Calculated properties

| Formula | Space group | Case | Functional | Remark | Change in total magnetic moment [μB] |
|---|---|---|---|---|---|
| monoclinic Mn4SrO8 | C2/m | neutral vacant strontium site (VSr), Sr-rich regime | r²SCAN+U | - | -2 |
| Zn2SnGeAs4 | I-4 | neutral Sn vacancy, Sn-rich | DFT (r2SCAN) | ends as As on Sn's site beside a vacancy of As | 0.0 |
| α-VO4Te | P21/c | neutral vacant vanadium site (Va_V), V-rich regime | r²SCAN+U | - | -5 |
| orthorhombic Fe4O5 | Cmcm | neutral vacant oxygen site (VO), Wyckoff site 8f, x = 0, y = 0.08, z = 0.15, O-rich chemical potential | r²SCAN+U | - | 0.0 |